[Boltzmann equation in r2SCAN+rVV10] monoclinic BiS₂ in C2/m, No. 12: share of the lattice thermal conductivity that is tunnelling between modes at 300 K by the Boltzmann equation in r2SCAN = 12.19 %, ratio of the best direction's lattice thermal conductivity to the worst's at 300 K by the Boltzmann equation in r2SCAN = 3.52, lattice thermal conductivity in its worst direction at 300 K by the Boltzmann equation in r2SCAN = 0.70 W/(m K), mean width of the phonons, as a share of their frequency, at 300 K by the Boltzmann equation in r2SCAN = 4.25 %, mean lattice thermal conductivity in r2SCAN with dispersion forces at 300 K = 1.6 W/(m K)
[SCAN+rVV10] rhombohedral In₆PAs₅ in R3, No. 146 (remark: doubtful: it includes the strain energy of another functional's geometry): formation energy = -0.29 eV per atom